Simulation summary

AgAlSeS in I212121, at 300 K by DFT-r2SCAN → cutoff frequency for 50% of the phonon heat transport 38 cm-1, cutoff frequency for 90% of the phonon heat transport 352 cm-1
PbBi2NiO6 in R3 by r2SCAN+U → minimum Ni–O interatomic distance 2.08 Å, minimum Pb–O interatomic distance 2.13 Å, minimum Bi–O interatomic distance 2.27 Å
ZnFeTi(PO4)3 in R3c by r2SCAN+U and HSE06 → optical permittivity ε_opt 3.29, ε_ionic 8.19, refractive index 1.81, refractive index anisotropy (Δn) 0.000, reflectance R (hν < Eg) 0.084, electronic part of the polarisability (αel) 22.4 Å³ per formula unit
Zr3Zn3N in Fd-3m by DFT-r2SCAN → r2SCAN electron-phonon resistivity at 300 K in the lowest-resistivity direction, including any SOC correction 127.89 micro-ohm cm
Pt2Pd7 in P-62m, neutral Pd antisite on the Pt site, 27-atom cell by DFT-r2SCAN → mean outward displacement of first-shell atoms from the defect site 0.003 Å, displacement d_max of the most displaced host atom 0.009 Å
ZnAl in P4/nmm, neutral Al vacancy defect, 32-atom cell, Zn-rich by DFT-PBEsol → E_form 0.65 eV
LaMg2Si2 in I4/mmm by DFT-r2SCAN → mean Bader basin volume V_Bader of La 24.3 Å³, mean Bader basin volume V_Bader of Mg 6.8 Å³, mean Bader basin volume V_Bader of Si 35.0 Å³
TlPtF6 in R-3 by DFT-HSE06 → calculated Eg^dir 2.40 eV, calculated energy gap including spin-orbit interaction 2.23 eV, calculated minimum vertical band gap in the presence of SOC 2.39 eV
Ag3(AsO4)2 in P21/c, at 300 K by DFT-r2SCAN → phonon thermal conductivity (κph) 1.6 W m⁻¹ K⁻¹, κ_lat without phonon-isotope scattering 1.6 W m⁻¹ K⁻¹, phonon thermal conductivity κph in grains of size 100 nm 1.3 W m⁻¹ K⁻¹, lattice thermal diffusivity 0.68 mm²/s, CV per unit volume 2.37 MJ/(m³ K), mode-heat-capacity-weighted average anharmonic linewidth as a percentage of frequency 4.1
zinc-blende BeTe (110) on a monoclinic Ga2O3 (100) substrate, lattice match 2 by r2SCAN+rVV10 → separation work 0.401 J m-2, shortest interfacial contact distance 1.60 Å, potential step due to the interface dipole 0.647 eV
InAl2P2Sb in P3m1 by PET-MAD-S 1.6 (machine-learned potential) → frequency of the lowest Γ-point optical mode (negative values denote imaginary frequencies) 46.78 cm-1
La3Pd8Au in R3m by DFT-r2SCAN → lanthanum 5d density of states at the Fermi energy per eV per lanthanum atom 0.39, lanthanum 4f density of states at the Fermi energy per eV per lanthanum atom 0.035, palladium 4d density of states at the Fermi energy per eV per palladium atom 0.13, gold 5d density of states at the Fermi energy per eV per gold atom 0.025
La3Ir2Si4 in C2/m by DFT-r2SCAN → DOS at EF 0.36 per eV per atom
Cu3NiO5 in P-1 by DFT-HSE06 → average volume per atom 10.0 Å³/atom
ScNi3 in R-3m by DFT-r2SCAN → magnetic moment per atom 0.17 Bohr magnetons per atom
Hf3SiN in Cmcm by DFT-r2SCAN → DOS at EF 0.40 per eV per atom
Sm3MnAlS7 in P63 by DFT-r2SCAN → net magnetisation without the 4f contribution 0.00 μB per formula unit
K2AgAuS2 in Ama2 by DFT-HSE06 (remark: doubtful: it includes the strain energy of another functional's geometry) → energy relative to the P-6m2 ordering with 0% unlike pairs -0.777 meV per atom
Tl3BiPu2S6 in C2/m by r2SCAN+rVV10 → ΔE to next VB (same spin) 0.00 eV
A15 Mo3Ge in Pm-3n, Sn-for-Mo substitution, 1 in 24 by SG4 → density of electronic states g(E) within roughly 0.4 eV on either side of the Fermi level 0.548 states/eV per atom
Ti4AlCO2 in P63/mmc by DFT-r2SCAN → worst-axis resistivity scaling figure of merit ρ0 × λ 21.0 ×10⁻¹⁶ Ω m²
Na4IrO4 in I4/m by DFT-r2SCAN → density 4.87 g cm⁻³, signed distance to the hull of all other phases (positive above) -36 meV per atom, crystal binding energy relative to isolated atoms 3.97 eV/atom
ordered Mg0.75Hg0.25Te in P-43m, Te vacancy defect, in the growth that favours it most by r2SCAN+rVV10 with HSE06 band edges (remark: further charges may be stable) → defect formation energy E^f for a mid-gap Fermi level 2.32 eV
BaAgAu2In in I-4m2 by DFT-r2SCAN → DOS at EF 0.35 per eV per atom